Calculated properties

C24H36N2NiO8 [P1] / r2SCAN+rVV10 / nearest neighbours (H–O): 0.97 Å / nearest neighbours (H–C): 1.08 Å / nearest neighbours (C–O): 1.25 Å / nearest neighbours (C–C): 1.39 Å / nearest neighbours (N–C): 1.47 Å / nearest neighbours (Ni–O): 2.00 Å
MgMnCl4 [P2/m] / PBEsol+DMFT / largest lasting moment of a d shell in the paramagnet: 4.867 μB / largest instantaneous moment of a d shell: 4.880 μB